Computed values

a-SiSrAlTiO$_x$ (Si:Sr:Al:Ti = 58:28:8:6) was studied in a learned potential, where its mass density (ρ) equals 3.032 g/cm3, its atomic density equals 67.288 atoms/nm³ and its cation coordination number (average) equals 4.872.

Cl1 Cr1 I2 (space group C2/m, monoclinic) was studied in r²SCAN+U+rVV10, where its unsigned quadrupole coupling constant (QCC) of I equals 744 MHz, its highest zero-field quadrupole resonance frequency of the I nuclei equals 220 MHz, its electric field gradient V$_{zz}$ at Cl equals -11.6 ×10²¹ V/m², its EFG asymmetry parameter η at the Cl site equals 0.47, its unsigned quadrupole coupling constant (QCC) of Cl equals 22.9 MHz and its highest zero-field quadrupole resonance frequency of the Cl nuclei equals 11.8 MHz.